DFT results

Crystal	Space group	Method	Result
CuNa2KH4	I-4	HSE06	calculated Eg (direct) 3.00 eV; calculated band gap with SOC 2.56 eV
AlAgNa2As2	Ibam	r²SCAN	average electron effective mass 0.14 m_0